DFT results

Compound; Space group; Method; Remark; Result
MoCu; R-3m; DFT-PBEsol; -; "unit cell volume (hexagonal axes) 82.01 Å³; number of atoms in the cell 6"
CsKZnO2; I4mm; rMS-RPBEl; -; "cell volume (10 atoms) 265.0 Å³; volume per atom 26.50 Å³"
V2O3; P-1; r2SCAN+U; -; "unit-cell volume 103.9 Å³; number of formula units Z 2"
CsVI3; P63/mmc; B3LYP; not the ground state; "unit cell volume (Z = 2) 452.3 Å³; volume per atom 45.23 Å³"
Li10CuO4(O2)2; P-4; DFT-r2SCAN; -; unit cell volume (19 atoms) 167.6 Å³
RhPdPt2; P4/mmm; DFT-r2SCAN; -; "unit cell volume 59.40 Å³; number of atoms in the cell 4"
Th2TeI2; R-3m; optB86b-vdW; -; "unit cell volume (hexagonal axes) 502.2 Å³; number of atoms in the cell 15"
Cu3TaSe3Te; R3m; PET-OMAD-S+D3(BJ) (machine-learned potential); -; "unit-cell volume (hexagonal axes, 24 atoms) 507.4 Å³; volume per atom 21.14 Å³"
Ni2Be2Si; P-4c2; DFT-r2SCAN; -; conventional cell volume (Z = 4) 209.8 Å³
Pb2SnS2Te; Immm; DFT-PBEsol; -; "volume of the unit cell 327.2 Å³; number of atoms in the cell 12; volume per atom 27.27 Å³"
Mo2CAl; P-6m2; DFT-PBEsol; -; unit cell volume (Z = 1) 51.50 Å³
CsRbV2N4; F-43m; DFT-r2SCAN; -; "volume of the unit cell 569.5 Å³; number of formula units Z 4"
NaGeSb; P63mc; r2SCAN+SOC; -; "unit cell volume 167.1 Å³; number of atoms in the cell 6; volume per atom 27.86 Å³"
SrCd5O6; C2/m; r2SCAN+rVV10; -; volume of the conventional unit cell (24 atoms) 323.1 Å³
Cd2SnSiP4; I-42m; DFT-PBEsol; -; "unit cell volume 365.8 Å³; number of formula units Z 2; volume per atom 22.86 Å³"
LaTa2Fe3; P4/mmm; PET-OMat-S (machine-learned potential); -; volume of the unit cell (Z = 1) 97.41 Å³